Zr6AgIn (Pm-3, no. 200) by LDA -> unit cell volume (8 atoms) 162.3 Å³
Sr2Hg2CTe (P-6, no. 174) by MACE-MPA-0 (machine-learned potential) -> unit cell volume 486.4 Å³, number of atoms in the cell 18
Ca3SnTe4 (R-3m, no. 166) by r2SCAN -> unit cell volume (hexagonal axes) 784.6 Å³, number of atoms in the cell 24
NaGaTe2 (C2/m, no. 12) by WC -> unit cell volume 218.6 Å³, number of formula units Z 2
NiAuSn2Bi4 (Pmn21, no. 31) by r2SCAN+rVV10 -> unit cell volume (16 atoms) 418.7 Å³
V3Ni2GeSi4 (Amm2, no. 38) by r2SCAN -> unit cell volume 250.0 Å³, number of formula units Z 2
Y2Ga5N7 (R-3m, no. 166) by PET-MAD-S 1.6 (machine-learned potential) -> unit cell volume (hexagonal axes) 454.3 Å³, number of atoms in the cell 42, volume per atom 10.82 Å³
mercury selenide (Pmmn, no. 59) by LDA -> unit cell volume 374.5 Å³, number of atoms in the cell 12
Ni6InAl (P4/mmm) by r2SCAN -> unit cell volume (8 atoms) 94.40 Å³
SrCd2As2 (P-3m1, no. 164) by r2SCAN+rVV10 -> unit cell volume 127.2 Å³, number of formula units Z 1
weissbergite (thallium antimony sulfide) by vdW-DF-cx -> unit cell volume 415.2 Å³, number of atoms in the cell 16, volume per atom 25.95 Å³
Mg2Ga2AlVS6Se2 (Cm, no. 8) by r2SCAN -> unit cell volume (28 atoms) 647.4 Å³
RuMoCN (P63mc, no. 186) by PBEsol -> unit cell volume (Z = 2) 80.48 Å³
CaY2Ru (P4/mmm, no. 123) by PBEsol -> unit cell volume (Z = 1) 109.2 Å³, volume per atom 27.31 Å³
Ca16NiSi7O32 (P1) by r2SCAN -> unit cell volume 690.5 Å³, number of formula units Z 1, volume per atom 12.33 Å³
rhodium oxyhydroxide (Pmn21, no. 31) by r2SCAN -> unit cell volume (8 atoms) 66.00 Å³
K2Ba2Bi2WTeO12 (P2/m, no. 10) by r2SCAN -> unit cell volume (Z = 1) 304.6 Å³
InAlSn4O2 (P-6m2, no. 187) by PBEsol -> unit cell volume 169.6 Å³, number of formula units Z 1, volume per atom 21.20 Å³
Sn5S2SeTe2 (C2/m, no. 12) by HISS -> unit cell volume 557.0 Å³, number of formula units Z 2
NiAs-type nickel(II) telluride (P63/mmc, no. 194) by r2SCAN -> unit cell volume 73.00 Å³, number of formula units Z 2, volume per atom 18.25 Å³
MnFeF6 (P-1, no. 2) by r2SCAN+U -> unit cell volume (Z = 1) 99.20 Å³
CsNi2S4 (R-3m) by PBE -> unit cell volume (hexagonal axes, 42 atoms) 982.4 Å³
CsNbI6 (R-3m, no. 166) by SCAN+rVV10 -> unit cell volume (hexagonal axes, Z = 3) 1140 Å³
HgGe3C2 (P3m1, no. 156) by PET-MAD-S 1.6 (machine-learned potential) -> unit cell volume (Z = 1) 101.1 Å³, volume per atom 16.86 Å³